Calculated properties

Crystal & Symmetry & Method & Net magnetic moment [μB/formula unit] \\
\hline
La2Cu & I4/mmm & r²SCAN & 0.00 \\